With RPA+ on HSE06's orbitals, we obtain for Sb diffusing interstitially in zinc-blende SZn (q=+1) (remark: this method missed its lab check) an activation energy for 3D migration of 0.83 eV.
With CCSD(T) embedded in RPA+, we obtain for I vacancy diffusion in CsCl-type CsI (q=+1) (remark: not checked against measurements) an energy barrier of the shortest elementary jump (4.62 Å) of 0.31 eV.
With r2SCAN, we obtain for Ti migration by the vacancy mechanism in Ag in Fm-3m (fcc, on Ag's site, paired with a vacancy of Ag) a migration barrier for 3D diffusion of 0.66 eV, a highest transition-state energy among solute hops of 0.66 eV, a diffusivity activation energy E_A of 1.54 eV, an energy required to form a vacancy of 0.86 eV and a solute-vacancy binding energy (positive when binding is favorable) of -0.02 eV. In the lab, Ag (phase not stated) shows an activation energy of diffusion of 198 kJ/mol (for Ti, 1051 to 1220 K, dilute alloy interdiffusion).
Calculations on Al migration by the interstitial mechanism in Si (diamond-cubic, charge +1) with RPA+ on HSE06's orbitals (remark: The program warned of gap_may_close) yield a migration barrier at least along [1 0 -1] of 1.22 eV.
With HSE06, we obtain for C migration by the vacancy mechanism in AlN (wurtzite, on N's site, paired with a vacancy of N, charge 0) (remark: this method missed its lab check) a diffusion barrier in the (0 0 1) plane of 5.00 eV.
Calculations on B diffusing interstitially in 4H-CSi (q=+3) with r2SCAN yield a migration energy in the (0 0 1) plane of 1.39 eV and an activation barrier for 3D migration (upper bound) of 3.07 eV.
Calculations on He diffusing interstitially in corundum Al2O3 (q=0) with HSE06 yield a migration barrier for 3D diffusion of 2.31 eV.
With HSE06, we obtain for F diffusing interstitially in monoclinic HfO2 (q=-1) a migration energy in the (1 0 0) plane of 1.48 eV.
Calculations on Cr diffusing interstitially in zinc-blende AsGa (q=+1, unpaired electrons: 5) with RPA+ on HSE06's orbitals yield an activation energy for 3D migration of 0.49 eV.
Calculations on F diffusing interstitially in rutile O2Sn (q=-1) with r2SCAN (remark: this method missed its lab check) yield a ΔE_m ([0 0 1] direction) of 0.09 eV.
With RPA+ on r2SCAN's orbitals, we obtain for Rb vacancy diffusion in rock-salt IRb (q=-1) an energy barrier of the shortest elementary jump (5.23 Å) of 0.63 eV.
With r2SCAN, we obtain for He diffusing interstitially in ordered ferroelectric HfO4Zr (q=0) a migration energy in the (0 1 0) plane of 1.40 eV and an activation barrier for 3D migration (upper bound) of 1.84 eV.